Calculated properties

PET-MAD, by classical dynamics at 300 K gives monoclinic Ba₃Ga₂Al₂O₉ [C2] (temperature: 1200) an α_L(300 K) from MD with a universal MLIP of 8.3 ppm/K.